Calculated properties

Within r2SCAN+rVV10, the (110) surface of Ca5Sb2As2 (space group Cmce) (ending in half a plane of Ca over Ca and Sb) is found to have a surface formation energy of 0.88 J/m^2.

Within r²SCAN, V3CP (space group Cmcm, No. 63) is found to have a Tc with μ* = 0.10 of 9.7 K and a Tc with μ* = 0.16 of 4.8 K.

non-crystalline Hf-Nb-O (cation ratio Hf:Nb = 90:10) was studied in r2SCAN+rVV10 (remark: a learned potential made the glass; this method failed its lab check; its conductivities tend to be low), where its Allen–Feldman κ at 100 K equals 0.422 W/(m K), its Allen–Feldman κ at 150 K equals 0.587 W/(m K), its Allen–Feldman κ at 200 K equals 0.716 W/(m K), its Allen–Feldman κ at 250 K equals 0.810 W/(m K), its Allen–Feldman κ at 400 K equals 0.966 W/(m K) and its Allen–Feldman κ at 500 K equals 1.01 W/(m K).

wurtzite BeO (space group P63mc, No. 186) (shear strain of +1.8% between the [11-20] and [0001] directions) was studied in GGA-PBEsol, where its lowest optical phonon frequency at Γ (imaginary shown as negative) equals 323.4 cm-1, its average lattice thermal conductivity at 300 K equals 359.7 W/(m K), its κ_lat ⊥ c at 300 K equals 359.2 W/(m K), its lattice thermal conductivity parallel to c (300 K) equals 360.6 W/(m K) and its average κ_L at 300 K (isotopically pure) equals 367.3 W/(m K). As measured, unstrained BeO (P63mc) has a thermal conductivity of 2.1 W/(cm K) (density 2.8 g/cm3) and a thermal conductivity of 2.5 W/(cm K) (approximate). As measured, unstrained BeO (bromellite, P63mc) has a thermal conductivity of 370 W/(m K) (in the basal plane).

Within r²SCAN, intermetallic La2Ir4CuSn3 (space group P-4m2, No. 115) is found to have a N(E_F) of 0.51 per eV per atom.

Within r²SCAN, Mn2Pt8P (space group P4/mmm) is found to have a net magnetic moment μ of 0.88 μB per atom.

Sr3GeO (100) with a TiAl3 (101) overlayer was studied in r2SCAN+rVV10 with HSE06 band edges (remark: this method failed a lab check: a barrier's change between two metals on one substrate), where its Schottky barrier to the conduction band equals 0.66 eV and its Schottky barrier to the valence band equals 0.00 eV.

Within rev-vdW-DF2, SnHf2Se4Te2 (space group P3m1, No. 156) is found to have a DOS within ~0.2 eV of E_F of 0.220 states/eV per atom.

C6H14Cl2N2O2Zn (space group P-1, No. 2) was studied in r2SCAN+rVV10 shifted to the HSE06 gap, where its direct absorption onset at α = 1 μm⁻¹ equals 5.90 eV, its calculated E_onset − E_g equals 0.05 eV, its direct absorption onset at α = 10 μm⁻¹ equals 5.98 eV, its optical absorption coefficient for vertical transitions at a wavelength of 589 nm equals 0.00 per μm and its ideal solar conversion efficiency of a 0.5 micron thick PV cell without phonon-assisted absorption equals 0.0 %.

Within r2SCAN+rVV10 with HSE06 band edges, a calcium atom occupying a lanthanum lattice site (CaLa) in intermetallic LaMg3Bi3 (space group R-3, No. 148) is found to have a charge-state transition level (0/-) referenced to the VBM of 0.01 eV and a charge-state transition level (0/-) under the CBM of 1.03 eV.

barium yttrium fluoride (BaYF5) (space group P21/m, No. 11) was studied in r²SCAN, where its electron DOS effective mass equals 0.67 m₀, its conduction band effective density of states N_c at 300 K equals 1.4e+19 cm^-3, its CB1–CB2 separation equals 0.85 eV, its hole effective mass m_p* equals 3.8 m₀, its density of states effective mass of holes equals 7.2 m₀ and its N_v at 300 K equals 4.9e+20 cm^-3.

Within r2SCAN+rVV10, potassium cerium bismuth sulfide (K4CeBi3S8) (space group R-3m, No. 166) is found to have an electron DOS effective mass of 0.37 m₀, a conduction band effective density of states N_c at 300 K of 5.5e+18 cm^-3, an energy separation to the next conduction band of the same spin of 0.56 eV, a separation between E_c↑ and E_c↓ of 0.05 eV, a density of states effective mass of holes of 18 m₀ and a N_v at 300 K of 1.8e+21 cm^-3.

Cs2Co3S4 (space group Ibam) was studied in r²SCAN, where its S quadrupolar coupling magnitude equals 4.94 MHz and its highest NQR transition frequency for S equals 2.52 MHz.

tantalum nickel telluride (TaNiTe2) (space group Pmna, No. 53) was studied in r2SCAN+rVV10, where its Re(ε) at 633 nm equals 9.3 and its imaginary part of the dielectric constant at a wavelength of 633 nm equals 13.

Within r²SCAN, Sc2AsTe (space group R-3m, No. 166) is found to have a K_0 of 78 GPa.

intermetallic Ta3Mo2Pd (space group P4/mmm, No. 123) was studied in r²SCAN, where its electric field gradient V_zz at Mo equals 3.03 ×10²¹ V/m², its EFG asymmetry parameter η at the Mo site equals 0.00, its Mo quadrupolar coupling magnitude equals 1.61 MHz, its highest NQR transition frequency for Mo equals 0.483 MHz, its electric field gradient V_zz at Pd equals -5.82 ×10²¹ V/m² and its EFG asymmetry parameter η at the Pd site equals 0.00.